Simulation summary

r²SCAN+rVV10 predicts that monoclinic Hg3Zn2P2O8 [No. 14] has a heat of formation of -1.73 eV atom⁻¹.
hybrid DFT (HSE06) predicts that monoclinic Li3ClF6 [No. 12] has an average volume per atom of 10.7 Å3/atom.
DFT (PBEsol) predicts that tetragonal PtS ((001) in-plane biaxial strain of -3%) has a cell length a of 3.365 Å, a c lattice constant of 6.230 Å, a mass density of 10.69 g/cm^3, a mean nearest-neighbor separation of 2.293 Å, a shortest Pt–neighbor distance in the first coordination shell of 2.293 Å and a longest Pt–neighbour distance in the first coordination sphere of 2.293 Å. When unstrained PtS (cooperite, P42/mmc) is measured, the density is 10.254 g/cm³ (X-ray). When unstrained PtS (tetragonal, P42/mmc) is measured, a = 3.48, c = 6.11 Å (X-ray diffraction).
r²SCAN+rVV10 predicts that CsPb2Br5 [P21/c] has an average volume per atom of 33.1 Å3/atom.